Calculated properties

Crystal  Symmetry  Case  Theory  Remark  Result
rock-salt SSr  #225  (210)-oriented surface, terminated by SSr over SSr  r2SCAN+rVV10  -  outer atoms move out from slab middle (Sr) -0.11 Å; outer atoms move out from slab middle (S) -0.01 Å
triclinic Cl$_5$ISnZr  #1  -  DFT (PBEsol)  -  mean electronic relative permittivity 5.030; long-wavelength refractive index (mean over directions) 2.243
orthorhombic GePt$_8$Ti$_2$  #71  -  DFT (r2SCAN)  -  field gradient Vzz (Ti) -1.94 ×10²¹ V/m²; field gradient's asymmetry (Ti) 0.56; quadrupole coupling size (Ti) 11.6 MHz; highest NQR line (Ti) 2.40 MHz; field gradient Vzz (Ge) 10.9 ×10²¹ V/m²; field gradient's asymmetry (Ge) 0.47
Cd2OS  Cmc21  -  DFT (r2SCAN)  -  energy above hull 94 meV/atom; cohesive energy 2.92 eV/atom; density 5.96 g/cm³
orthorhombic Al$_5$CoPdSr  #44  -  DFT (PBEsol)  -  bulk modulus 80 GPa
triclinic In$_2$SeTe$_3$Zn  #1  -  r2SCAN+rVV10 and r2SCAN  signs depend on the cell's orientation  piezoelectric stress coefficient (e11) -0.02 C/m²; piezoelectric stress coefficient (e12) 0.00 C/m²; piezoelectric stress coefficient (e13) -0.01 C/m²; piezoelectric stress coefficient (e14) -0.12 C/m²; piezoelectric stress coefficient (e15) -0.02 C/m²; piezoelectric stress coefficient (e16) -0.01 C/m²
BaV2F6  P-31m  -  r2SCAN+D3(BJ)-ATM  not the ground state  largest spin moment on one atom 2.437 μB
tetragonal La$_2$Pd$_2$Sn  #127  -  TM  -  density of states within about 0.2 eV of the Fermi level 0.680 states/eV per atom
hexagonal Ge$_2$W  #180  -  CHGNet 0.3.0 (machine-learned potential)  -  lowest optical phonon at the zone centre (negative if imaginary) -34.93 cm⁻¹
S$_2$V$_3$  -  Ti$_{\mathrm{V}}$ center (13-fold site) in a sheet, with 6.67% titanium  DFT-LDA  -  density of states within about 0.4 eV of the Fermi level 0.748 states/eV per atom
orthorhombic Mn$_2$O$_7$Zn$_3$  #36  -  hybrid DFT (HSE06)  -  sizes of the largest moments within atomic spheres (Mn) 2.67 μB
rhombohedral BaSb$_2$Th  #166  -  DFT (r2SCAN)  -  hole mass (harmonic mean over directions) 0.308 m_e